DFT results

| Compound | Symmetry | experimental value | Method | Result |
|---|---|---|---|---|
| cubic CaCoO2 | #227 | - | r2SCAN+U | largest atomic magnetic moment 2.65 μ_B; magnetization 0.76 T; ferromagnetic stabilization energy relative to the lowest competing magnetic order 1 meV per magnetic atom |
| rhombohedral BeCo3NiO8 | #160 | - | r2SCAN+U | largest atomic magnetic moment 1.00 μ_B; magnetization 0.00 T; ferromagnetic stabilization energy relative to the lowest competing magnetic order -25 meV per magnetic atom |
| monoclinic HMn2O4 | #4 | - | r2SCAN+U | largest atomic magnetic moment 3.20 μ_B; magnetization 1.33 T; magnitude of the spin polarization at the Fermi level 100 %; ferromagnetic stabilization energy relative to the lowest competing magnetic order 43 meV per magnetic atom |
| Co2F7 | P-1 | - | r2SCAN+U | largest atomic magnetic moment 3.30 μ_B; magnetization 0.96 T |
| Y4NbTe5 | I4/m | - | DFT (r2SCAN) | largest atomic magnetic moment 1.96 μ_B; magnetization 0.00 T; magnitude of the spin polarization at the Fermi level 0.0 %; ferromagnetic stabilization energy relative to the lowest competing magnetic order -42 meV per magnetic atom |
| KTiF3 | R-3m | - | r2SCAN+U | largest atomic magnetic moment 1.39 μ_B; magnetization 0.00 T; ferromagnetic stabilization energy relative to the lowest competing magnetic order -21 meV per magnetic atom |
| orthorhombic AlB2Cr3 | #47 | - | DFT (r2SCAN) | largest atomic magnetic moment 1.97 μ_B; magnetization 0.24 T; magnitude of the spin polarization at the Fermi level 27 % |
| CoNiSb | Cmcm | - | DFT (r2SCAN) | largest atomic magnetic moment 1.56 μ_B; magnetization 0.00 T; magnitude of the spin polarization at the Fermi level 0.0 %; ferromagnetic stabilization energy relative to the lowest competing magnetic order -17 meV per magnetic atom |
| orthorhombic FeMn2Na3Sb3 | #67 | - | DFT (r2SCAN) | largest atomic magnetic moment 4.22 μ_B; magnetization 0.00 T; ferromagnetic stabilization energy relative to the lowest competing magnetic order -184.7 meV per magnetic atom |
| rhombohedral I6Li2Re | #155 | - | r2SCAN+rVV10 | largest atomic magnetic moment 1.96 μ_B; magnetization 0.00 T; ferromagnetic stabilization energy relative to the lowest competing magnetic order -7 meV per magnetic atom |
| Fe5Zn2P | I4/mcm | - | DFT (r2SCAN) | largest atomic magnetic moment 2.76 μ_B; magnetization 1.55 T; magnitude of the spin polarization at the Fermi level 26 %; ferromagnetic stabilization energy relative to the lowest competing magnetic order 55 meV per magnetic atom |
| tetragonal dirubidium manganese tetrachloride | #139 | ordered moment 4.4 μB (tetragonal, for Mn, 4.2 K) | r2SCAN+rVV10 | largest atomic magnetic moment 4.37 μ_B; magnetization 0.00 T; ferromagnetic stabilization energy relative to the lowest competing magnetic order -56 meV per magnetic atom |